First-principles data

Ca$_2$Cu$_4$InSn$_3$ [P$\bar{4}$m2, No. 115]
functional: r²SCAN
plasma frequency: 5.64 eV
rms Fermi velocity: 8.27 ×10⁵ m/s
resistivity times mean free path: 13.1 ×10⁻¹⁶ Ω m²
lowest plasma frequency: 5.33 eV
highest plasma frequency: 5.79 eV
resistivity times mean free path along best axis: 12.0 ×10⁻¹⁶ Ω m²

Eu$_2$Rh$_5$B$_4$ [Fmmm, No. 69]
functional: r²SCAN
plasma frequency: 2.52 eV
rms Fermi velocity: 2.81 ×10⁵ m/s
resistivity times mean free path: 26.8 ×10⁻¹⁶ Ω m²
lowest plasma frequency: 2.34 eV
highest plasma frequency: 2.75 eV
resistivity times mean free path along best axis: 24.7 ×10⁻¹⁶ Ω m²

TiTaS3 [P21/m]
functional: r²SCAN
plasma frequency: 2.48 eV
rms Fermi velocity: 3.32 ×10⁵ m/s
resistivity times mean free path: 27.8 ×10⁻¹⁶ Ω m²
lowest plasma frequency: 2.13 eV
highest plasma frequency: 2.68 eV
resistivity times mean free path along best axis: 22.8 ×10⁻¹⁶ Ω m²

Sr$_3$Ge$_4$Si$_2$ [C2/m, No. 12]
functional: r²SCAN
plasma frequency: 3.69 eV
rms Fermi velocity: 6.26 ×10⁵ m/s
resistivity times mean free path: 23.6 ×10⁻¹⁶ Ω m²
lowest plasma frequency: 2.84 eV
highest plasma frequency: 4.52 eV
resistivity times mean free path along best axis: 16.1 ×10⁻¹⁶ Ω m²

Y2ScIn [Imm2]
functional: r²SCAN
plasma frequency: 2.97 eV
rms Fermi velocity: 3.13 ×10⁵ m/s
resistivity times mean free path: 18.6 ×10⁻¹⁶ Ω m²
lowest plasma frequency: 2.52 eV
highest plasma frequency: 3.39 eV
resistivity times mean free path along best axis: 15.7 ×10⁻¹⁶ Ω m²

La$_2$CrRh$_3$As$_4$ [P$\bar{4}$m2, No. 115]
functional: r²SCAN
plasma frequency: 3.19 eV
rms Fermi velocity: 4.20 ×10⁵ m/s
resistivity times mean free path: 22.4 ×10⁻¹⁶ Ω m²
lowest plasma frequency: 1.78 eV
highest plasma frequency: 3.70 eV
resistivity times mean free path along best axis: 17.2 ×10⁻¹⁶ Ω m²

Mg$_3$ZrRh$_4$ [P4/mmm, No. 123]
functional: r²SCAN
plasma frequency: 5.04 eV
rms Fermi velocity: 6.46 ×10⁵ m/s
resistivity times mean free path: 12.9 ×10⁻¹⁶ Ω m²
lowest plasma frequency: 5.01 eV
highest plasma frequency: 5.06 eV
resistivity times mean free path along best axis: 12.7 ×10⁻¹⁶ Ω m²

Au2InBi2 [P63/mmc]
functional: r2SCAN+rVV10
plasma frequency: 5.22 eV
rms Fermi velocity: 8.68 ×10⁵ m/s
resistivity times mean free path: 17.2 ×10⁻¹⁶ Ω m²
lowest plasma frequency: 4.77 eV
highest plasma frequency: 6.02 eV
resistivity times mean free path along best axis: 13.1 ×10⁻¹⁶ Ω m²

Sr$_4$YTe$_5$ [I4/m, No. 87]
functional: r2SCAN+rVV10
plasma frequency: 2.41 eV
rms Fermi velocity: 5.11 ×10⁵ m/s
resistivity times mean free path: 44.7 ×10⁻¹⁶ Ω m²
lowest plasma frequency: 2.26 eV
highest plasma frequency: 2.68 eV
resistivity times mean free path along best axis: 37.5 ×10⁻¹⁶ Ω m²

Sr$_2$CaPd$_8$Pt [R$\bar{3}$m, No. 166]
functional: r²SCAN
plasma frequency: 2.81 eV
rms Fermi velocity: 2.69 ×10⁵ m/s
resistivity times mean free path: 19.8 ×10⁻¹⁶ Ω m²
lowest plasma frequency: 2.17 eV
highest plasma frequency: 3.07 eV
resistivity times mean free path along best axis: 16.2 ×10⁻¹⁶ Ω m²

BaZnSi [P6$_3$/mmc, No. 194]
functional: r²SCAN
plasma frequency: 2.05 eV
rms Fermi velocity: 4.60 ×10⁵ m/s
resistivity times mean free path: 55.5 ×10⁻¹⁶ Ω m²
lowest plasma frequency: 1.24 eV
highest plasma frequency: 2.36 eV
resistivity times mean free path along best axis: 43.1 ×10⁻¹⁶ Ω m²

AcAu$_3$Si [I4mm, No. 107]
functional: r²SCAN
plasma frequency: 4.69 eV
rms Fermi velocity: 6.52 ×10⁵ m/s
resistivity times mean free path: 16.1 ×10⁻¹⁶ Ω m²
lowest plasma frequency: 4.57 eV
highest plasma frequency: 4.92 eV
resistivity times mean free path along best axis: 15.9 ×10⁻¹⁶ Ω m²

La$_2$PdAg$_3$Sn$_4$ [P$\bar{4}$m2, No. 115]
functional: r²SCAN
plasma frequency: 4.25 eV
rms Fermi velocity: 6.20 ×10⁵ m/s
resistivity times mean free path: 17.9 ×10⁻¹⁶ Ω m²
lowest plasma frequency: 3.30 eV
highest plasma frequency: 4.66 eV
resistivity times mean free path along best axis: 15.0 ×10⁻¹⁶ Ω m²

ScMgNi [I4mm, No. 107]
functional: r²SCAN
plasma frequency: 4.70 eV
rms Fermi velocity: 5.20 ×10⁵ m/s
resistivity times mean free path: 12.6 ×10⁻¹⁶ Ω m²
lowest plasma frequency: 4.51 eV
highest plasma frequency: 5.05 eV
resistivity times mean free path along best axis: 9.91 ×10⁻¹⁶ Ω m²

Sr$_3$CaRh [Ima2, No. 46]
functional: r²SCAN
plasma frequency: 2.37 eV
rms Fermi velocity: 3.88 ×10⁵ m/s
resistivity times mean free path: 35.2 ×10⁻¹⁶ Ω m²
lowest plasma frequency: 2.33 eV
highest plasma frequency: 2.44 eV
resistivity times mean free path along best axis: 33.3 ×10⁻¹⁶ Ω m²

Fe2Al [Pnma]
functional: r²SCAN
plasma frequency: 4.80 eV
rms Fermi velocity: 4.65 ×10⁵ m/s
resistivity times mean free path: 12.3 ×10⁻¹⁶ Ω m²
lowest plasma frequency: 4.42 eV
highest plasma frequency: 5.18 eV
resistivity times mean free path along best axis: 10.8 ×10⁻¹⁶ Ω m²

Rh$_2$FeSn [I4/mmm, No. 139]
functional: r²SCAN
plasma frequency: 5.14 eV
rms Fermi velocity: 7.64 ×10⁵ m/s
resistivity times mean free path: 15.9 ×10⁻¹⁶ Ω m²
lowest plasma frequency: 4.25 eV
highest plasma frequency: 6.58 eV
resistivity times mean free path along best axis: 9.79 ×10⁻¹⁶ Ω m²

ZrGa3Al2 [Cmmm]
functional: r²SCAN
plasma frequency: 5.46 eV
rms Fermi velocity: 6.97 ×10⁵ m/s
resistivity times mean free path: 12.5 ×10⁻¹⁶ Ω m²
lowest plasma frequency: 4.92 eV
highest plasma frequency: 5.99 eV
resistivity times mean free path along best axis: 9.75 ×10⁻¹⁶ Ω m²

MoGa$_5$ [P6$_3$22, No. 182]
functional: r²SCAN
plasma frequency: 3.90 eV
rms Fermi velocity: 8.22 ×10⁵ m/s
resistivity times mean free path: 27.1 ×10⁻¹⁶ Ω m²
lowest plasma frequency: 3.01 eV
highest plasma frequency: 4.28 eV
resistivity times mean free path along best axis: 23.0 ×10⁻¹⁶ Ω m²

Ti$_4$Co$_3$ [R$\bar{3}$, No. 148]
functional: r²SCAN
plasma frequency: 2.55 eV
rms Fermi velocity: 2.16 ×10⁵ m/s
resistivity times mean free path: 18.7 ×10⁻¹⁶ Ω m²
lowest plasma frequency: 2.49 eV
highest plasma frequency: 2.66 eV
resistivity times mean free path along best axis: 17.3 ×10⁻¹⁶ Ω m²

Ba$_2$Au$_{17}$ [R$\bar{3}$m, No. 166]
functional: r²SCAN
plasma frequency: 3.50 eV
rms Fermi velocity: 7.22 ×10⁵ m/s
resistivity times mean free path: 31.1 ×10⁻¹⁶ Ω m²
lowest plasma frequency: 2.93 eV
highest plasma frequency: 4.43 eV
resistivity times mean free path along best axis: 21.3 ×10⁻¹⁶ Ω m²

Y$_2$RhGa [P2$_1$/m, No. 11]
functional: r²SCAN
plasma frequency: 3.20 eV
rms Fermi velocity: 3.19 ×10⁵ m/s
resistivity times mean free path: 16.8 ×10⁻¹⁶ Ω m²
lowest plasma frequency: 2.59 eV
highest plasma frequency: 3.53 eV
resistivity times mean free path along best axis: 14.3 ×10⁻¹⁶ Ω m²

YSc5Zn6 [Immm]
functional: r²SCAN
plasma frequency: 3.85 eV
rms Fermi velocity: 3.80 ×10⁵ m/s
resistivity times mean free path: 13.6 ×10⁻¹⁶ Ω m²
lowest plasma frequency: 3.36 eV
highest plasma frequency: 4.10 eV
resistivity times mean free path along best axis: 12.5 ×10⁻¹⁶ Ω m²

La$_6$As$_5$ [C2/m, No. 12]
functional: r2SCAN+rVV10
plasma frequency: 2.48 eV
rms Fermi velocity: 4.04 ×10⁵ m/s
resistivity times mean free path: 34.3 ×10⁻¹⁶ Ω m²
lowest plasma frequency: 2.31 eV
highest plasma frequency: 2.59 eV
resistivity times mean free path along best axis: 31.9 ×10⁻¹⁶ Ω m²

Zr4NiBi2 [I4/mcm]
functional: r²SCAN
plasma frequency: 1.94 eV
rms Fermi velocity: 2.02 ×10⁵ m/s
resistivity times mean free path: 30.5 ×10⁻¹⁶ Ω m²
lowest plasma frequency: 1.90 eV
highest plasma frequency: 2.04 eV
resistivity times mean free path along best axis: 23.6 ×10⁻¹⁶ Ω m²

TaFeRh$_2$ [P4/mmm, No. 123]
functional: r²SCAN
plasma frequency: 4.83 eV
rms Fermi velocity: 5.64 ×10⁵ m/s
resistivity times mean free path: 13.2 ×10⁻¹⁶ Ω m²
lowest plasma frequency: 4.64 eV
highest plasma frequency: 5.19 eV
resistivity times mean free path along best axis: 11.2 ×10⁻¹⁶ Ω m²

Nb$_3$WMo$_2$ [Imma, No. 74]
functional: r²SCAN
plasma frequency: 7.62 eV
rms Fermi velocity: 8.26 ×10⁵ m/s
resistivity times mean free path: 7.29 ×10⁻¹⁶ Ω m²
lowest plasma frequency: 7.03 eV
highest plasma frequency: 8.13 eV
resistivity times mean free path along best axis: 6.48 ×10⁻¹⁶ Ω m²

Y2Pt3CuGa4 [P-4m2]
functional: r²SCAN
plasma frequency: 4.80 eV
rms Fermi velocity: 5.51 ×10⁵ m/s
resistivity times mean free path: 12.5 ×10⁻¹⁶ Ω m²
lowest plasma frequency: 2.79 eV
highest plasma frequency: 5.53 eV
resistivity times mean free path along best axis: 9.53 ×10⁻¹⁶ Ω m²

ScHfRuRh [P4mm]
functional: r²SCAN
plasma frequency: 3.75 eV
rms Fermi velocity: 5.49 ×10⁵ m/s
resistivity times mean free path: 21.3 ×10⁻¹⁶ Ω m²
lowest plasma frequency: 3.22 eV
highest plasma frequency: 3.99 eV
resistivity times mean free path along best axis: 18.3 ×10⁻¹⁶ Ω m²

Rh$_2$SbTe$_2$ [P6$_3$/mmc, No. 194]
functional: r2SCAN+rVV10
plasma frequency: 4.33 eV
rms Fermi velocity: 6.34 ×10⁵ m/s
resistivity times mean free path: 17.1 ×10⁻¹⁶ Ω m²
lowest plasma frequency: 3.20 eV
highest plasma frequency: 4.80 eV
resistivity times mean free path along best axis: 13.8 ×10⁻¹⁶ Ω m²

YMg2Pt [Cmcm]
functional: r²SCAN
plasma frequency: 3.71 eV
rms Fermi velocity: 4.66 ×10⁵ m/s
resistivity times mean free path: 18.3 ×10⁻¹⁶ Ω m²
lowest plasma frequency: 2.82 eV
highest plasma frequency: 4.49 eV
resistivity times mean free path along best axis: 13.2 ×10⁻¹⁶ Ω m²

Hf3Zr6O [Cmc21]
functional: r²SCAN
plasma frequency: 2.69 eV
rms Fermi velocity: 3.34 ×10⁵ m/s
resistivity times mean free path: 23.7 ×10⁻¹⁶ Ω m²
lowest plasma frequency: 1.96 eV
highest plasma frequency: 3.69 eV
resistivity times mean free path along best axis: 12.5 ×10⁻¹⁶ Ω m²